We ran HSE06 on LaKGeS₄ (P2₁) and found that its calculated smallest valence-to-conduction band separation at the same k-point is 3.54 eV. Experimentally, it has a band gap of 3.4 eV (monoclinic).
When La₂PoO₂ (I4/mmm) is calculated with HSE06, the calculated smallest valence-to-conduction band separation at the same k-point is 2.59 eV.